First-principles data

MoP2 [C2/m], at 12 GPa by HSE06 → lowest optical phonon at the zone centre (negative if imaginary) 200.2 cm⁻¹
antiperovskite Sc3TlC by r2SCAN → shear modulus 90.1 GPa, Young's modulus 210 GPa, Poisson ratio 0.17, density 6.25 g/cm³, hydrostatic bulk modulus 105 GPa, universal anisotropy index 0.01
Pb3SnMgTe5 [R3m], -2% uniaxial strain along [11-20] by r2SCAN → hole mass (harmonic mean over directions) 0.147 m_e, energy relative to the unstrained cell 2.058 meV/atom, uniaxial stress, positive in tension -0.981 GPa
diamond cubic Si [Fd-3m], Au on Si's site next to interstitial Si by r2SCAN (remark: Au_Si–Si_i(+1) has rearranged away from the named sites) → transition level above valence band (+1/-1) 0.69 eV
As5 Ba8 Br1 [#82] by r2SCAN+rVV10 → mean electron effective mass 0.61 m_e
Br6 K1 Sn2 Tl1 [#146] by HSE06 → lowest optical phonon at the zone centre (negative if imaginary) 27.10 cm⁻¹
CaYIr [F-43m], (110) surface, 7.1 Å film by PBEsol → surface electron affinity 3.08 eV
Al2 B28 Zn1 [#1], free carriers (electrons) by r2SCAN with spin–orbit coupling (remark: The undoped crystal's own electrons and holes change the coefficient by 10 μV/K or more up to 10¹⁹ per cm³ at 900 K, and the second set's often at heavier doping and lower temperature too. Those values hang on the gap, and on giving electrons and holes the same relaxation time. r2SCAN usually makes a gap too narrow. HSE06 gives these bands a gap of 1.27 eV) → Seebeck coefficient at 300 K (doping 1e+18 per cm³) -560 μV/K, Seebeck coefficient at 300 K (doping 1e+19 per cm³) -364 μV/K, Seebeck coefficient at 300 K (doping 1e+20 per cm³) -182 μV/K, Seebeck coefficient at 300 K (doping 1e+21 per cm³) -43 μV/K
B1 Ga1 In2 P2 Sb2 [#25] by r2SCAN-L → density of states within about 0.4 eV of the Fermi level 0.136 states/eV per atom
ScCo3C [Pm-3m], (110) surface, ending in ScCoC over 2 Co and, on the other side, ending in 2 Co over ScCoC by r2SCAN → mean surface energy 2.49 J/m², mean tensile surface stress averaged over directions 1.7 N/m
Bi1 In1 Se2 [#12], p-type transport by HSE06 with spin–orbit coupling → highest power factor over relaxation time (300 K) 2.1 ×10¹⁰ W/(m K² s), highest power factor over relaxation time (600 K) 6.0 ×10¹⁰ W/(m K² s), highest power factor over relaxation time (900 K) 9.0 ×10¹⁰ W/(m K² s)
C12H16K2N12O16Zn [C2/m] by HSE06 → calculated band gap 6.17 eV
Al1 Cu1 O5 Sc2 [#156], at the lattice parameters of CuGa2AlO5 by rev-vdW-DF2 → calculated band gap 0.16 eV
Ag1 Pd2 Zn1 [#225] by PBEsol → lowest optical phonon at the zone centre (negative if imaginary) 145.7 cm⁻¹
amorphous Al0.4Si0.33Sc0.27O1.665 by a learned potential → density 2.885 g/cm³, number density 78.699 atoms/nm³, mean coordination of the cations 4.616
F1 K1 O4 S1 Sn1 [#2] by r2SCAN → mean on site force constant (K) 41 N/m, mean on site force constant (Sn) 147 N/m, mean on site force constant (S) 1202 N/m, mean on site force constant (O) 337 N/m, mean on site force constant (F) 84 N/m